- monoclinic CsRbMgPb [P2₁/m]: r2SCAN meta-GGA quadrupole coupling size (Rb) 6.88 MHz, highest NQR line (Rb) 3.69 MHz, field gradient Vzz (Mg) -3.70 ×10²¹ V/m², field gradient's asymmetry (Mg) 0.14, quadrupole coupling size (Mg) 17.8 MHz, highest NQR line (Mg) 5.32 MHz
- a-SiO₂/largely crystalline HfO₂ with a mixed VO_x–DyO_x layer (75% V, 25% Dy): r2SCAN with HSE06's opening (remark: a learned potential made the glass; 4f levels left out) calculated slab gap 3.099 eV
- tetragonal MnGe₂O₆ [P4₂/mnm]: HSE06 hybrid DFT calculated least direct gap 3.27 eV, density 5.92 g/cm³, energy above competing phases 2 meV/atom
- CaPt2Zn [R-3m]: r2SCAN meta-GGA colour CIELAB (L*) 77, colour CIELAB (a*) 1, colour CIELAB (b*) -4, colour CIELAB (C*) 4
- rhombohedral ordered Ga₀.₂₅Al₁.₇₅O₃ [R3̄], interstitial Al (Alᵢ), Δμ at the growth limit of lowest defect ΔHf: r2SCAN with HSE06 band edges formation energy with Fermi level at valence band top (charge +3) -6.40 eV
- triclinic Bi₂In₂S₅O [P1], under biaxial strain of -1.5% in the (010) plane: r2SCAN meta-GGA lowest optical phonon at the zone centre (negative if imaginary) 41.87 cm⁻¹, mean electronic relative permittivity 8.932, long-wavelength refractive index (mean over directions) 2.989
- CrZr2V2O12 [Pbcn]: r2SCAN meta-GGA net magnetic moment 0.00 μB/atom
- tetragonal Sc₅Al₂Sb [I4/mcm]: r2SCAN meta-GGA quadrupole coupling size (Sb) 116 MHz, highest NQR line (Sb) 34.8 MHz
- orthorhombic YSc₂InN₄ [Cmmm]: sX-LDA mean electron effective mass 0.33 m_e
- cubic ordered VCoSi₀.₂₅Ge₀.₇₅ [P4̄3m]: SevenNet-0 (machine-learned potential) (remark: without LO-TO splitting) highest zone-center phonon frequency 302 cm-1
- La2ScAlO6 [P21/c], Si on Al's site: r2SCAN with HSE06 band edges (remark: further charges may be stable) unpaired electrons (charge +1) 0.00, unpaired electrons (charge 0) 1
- tetragonal AgInSnO₄ [I4̄]: r2SCAN+D3(BJ) (remark: doubtful: it relaxed to a cell whose proportions differ from the given one's by over 8%; without LO-TO splitting) highest zone-center phonon frequency 711 cm-1
- a-Nb₀.₄₇Ti₀.₃₈Si₀.₁₅O₂.₂₃: r2SCAN+rVV10 (remark: a learned potential made the glass) Cahill-Pohl minimum thermal conductivity at 300 K 0.96 W/(m K), Cahill-Pohl minimum thermal conductivity at high temperature 1.1 W/(m K), longitudinal speed of sound 5.23 km/s, transverse speed of sound 2.85 km/s
- trigonal Hf₂C [P3̄m1]: PET-MAD-S 1.6 (machine-learned potential) lowest optical phonon at the zone centre (negative if imaginary) 109.4 cm⁻¹
- HgGa2O4 [Fd-3m]: r2SCAN meta-GGA bulk modulus 176 GPa
- tetragonal Sr₂CaGeN [P4/mmm]: r2SCAN+rVV10 width of hyperbolic range 0.00 eV, mean interband ε2 from 800 to 2500 nm 9.6
- cubic VCoCuAl [F4̄3m]: r2SCAN meta-GGA hydrostatic bulk modulus 166 GPa
- tetragonal La₂Co₄AlGe₃ [P4̄m2]: r2SCAN meta-GGA quadrupole coupling size (Al) 7.46 MHz, highest NQR line (Al) 2.24 MHz
- BeSiP2 [Pna21]: HSE06 hybrid DFT formation energy -0.44 eV/atom
- La3CuGeS7 [P63], neutral Cu vacancy, Cu-rich: r2SCAN meta-GGA formation energy 1.69 eV
- monoclinic KVP₂S₇ [C2], absolute temperature 300 K: r2SCAN meta-GGA median speed (heat carriers along the best direction) 1.3 km/s, median lifetime (heat carriers along the best direction) 0.98 ps
- NbIr5Al4 [P4/mmm]: r2SCAN meta-GGA mean Bader basin volume (Nb) 13.0 Å³, mean Bader basin volume (Ir) 21.9 Å³, mean Bader basin volume (Al) 4.1 Å³
- LaGa2AlSb4 [C2/m]: DFT (PBEsol) formation energy -0.20 eV/atom
- tetragonal ThTc₂Si₂ [I4/mmm]: r2SCAN meta-GGA least Grüneisen parameter of a zone-centre line above 50 cm⁻¹ 0.82, highest zone-centre line's Grüneisen parameter 1.01, highest zone-centre line's slope with pressure 2.50 cm⁻¹ per GPa, highest vibration at Γ, without the longitudinal shift 387 cm⁻¹, highest Raman-active line's slope with pressure 2.50 cm⁻¹ per GPa, bulk modulus under hydrostatic pressure 156 GPa